First-principles data

When In2Pd2Pt3 (C2/m, No. 12) is calculated with r2SCAN meta-GGA, the stiffness coefficient c11 is 249 GPa, the stiffness coefficient c12 is 173 GPa, the stiffness coefficient c13 is 139 GPa, the stiffness coefficient c22 is 221 GPa, the stiffness coefficient c23 is 143 GPa and the stiffness coefficient c33 is 228 GPa.
We ran DFT (PBEsol) on Ca2HfTiO6 (I4/m) (+1.6% uniaxial strain along [100]) and found that its ΔE vs. the undeformed cell is 1.856 meV/atom and its axial stress under uniaxial loading (tensile positive) is 3.347 GPa.